At the diffusion Monte Carlo on cohesion (with LDA's fixed nodes) level, rhombohedral CsBrF6 (cesium hexafluorobromate(V)) (R-3) shows a DMC cohesive energy of 2.30 eV atom⁻¹. According to diffusion Monte Carlo on cohesion (with LDA's fixed nodes), triclinic Sb16Se21S3 (P-1) has a DMC cohesive energy of 2.826 eV atom⁻¹. According to diffusion Monte Carlo on cohesion (with LDA's fixed nodes), elpasolite Rb2NaScF6 has a DMC cohesive energy of 4.793 eV atom⁻¹.